First-principles data

ordered LiTa0.5Nb0.5O3 (space group R3), niobium vacancy (V(Nb)) / r²SCAN with HSE06 band edges (remark: further charges may be stable) / transition level above valence band (+3/0) 1.48 eV / transition level below conduction band (+3/0) 3.62 eV / transition level above valence band (0/-5) 2.35 eV / transition level below conduction band (0/-5) 2.75 eV
rhombohedral BiI3, substitutional magnesium impurity at the bismuth site (Mg(Bi)) / r²SCAN+rVV10 with HSE06 band edges (remark: further charges may be stable) / emission width at 300 K (electron capture at charge 0) 0.53 eV
Mg4PdAu3 (space group R-3m) / DFT (r2SCAN) / mean Bader basin volume (Mg) 5.6 Å³ / mean Bader basin volume (Pd) 25.6 Å³ / mean Bader basin volume (Au) 29.4 Å³
rhombohedral KYS2 (0001) covered by face-centered cubic Rh (111) / r²SCAN+rVV10 (remark: this method failed a lab check: work of separation) / work of separation 0.44 J/m²
Mn3Co2Ni (space group P-3m1) / DFT (r2SCAN) / volume 11.8 Å³/atom
H-type La2Si2O7 (space group P-1), interstitial oxygen (O(i)), in the growth that favours it most / r²SCAN with HSE06 band edges / formation energy with Fermi level at valence band top (charge 0) 2.20 eV / formation energy with Fermi level at valence band top (charge -1) 5.04 eV / formation energy with Fermi level at valence band top (charge -2) 7.18 eV
La8Mg (space group I4/mmm) / DFT (r2SCAN) / colour CIELAB (L*) 89 / colour CIELAB (a*) -2 / colour CIELAB (b*) 2 / colour CIELAB (C*) 3
KTaF6 (space group R-3) / DFT (PBEsol) / shear modulus (Hill average) 5.38 GPa / Young's modulus (Hill average) 14.38 GPa / elastic constant C11 22.17 GPa / elastic constant C12 8.07 GPa / elastic constant C13 13.48 GPa